r²SCAN predicts that chalcopyrite BeSiAs2 has a rate of change of the band gap with pressure of -20.1 meV/GPa, a calculated volumetric deformation potential of the energy gap of 1.69 eV, a calculated volume deformation potential of the minimum direct band gap of 2.00 eV and an incompressibility K of 83.9 GPa.